Calculated properties

LDA gives YZnAsS [R-3m, #166] a cell volume (hexagonal axes, Z = 6) of 494.6 Å³. PBEsol predicts that tetragonal rutile VO2 has a unit cell volume (Z = 2) of 58.40 Å³ and a volume per atom of 9.733 Å³. PET-MAD-S 1.6 (machine-learned potential) predicts that PdAl4Si [I41/amd, #141] has a cell volume of 416.5 Å³ and a number of formula units Z of 4. PBEsol gives MnFe3 [Fm-3m] a volume of the conventional unit cell (Z = 4) of 171.7 Å³. HSE06 gives Pd2HfIn [Fm-3m] a unit cell volume (Z = 4) of 281.3 Å³ and a volume per atom of 17.58 Å³. PBEsol predicts that InGaAs2 [Cm, #8] has a cell volume of 608.9 Å³, a number of formula units Z of 6 and a volume per atom of 25.37 Å³. PBE gives K3Ag3As2 [R-3m, #166] a volume of the conventional unit cell (hexagonal axes) of 689.8 Å³ and a number of formula units Z of 3. r2SCAN gives Ba2Ni3Ga [Pmm2] a conventional cell volume (Z = 1) of 140.2 Å³.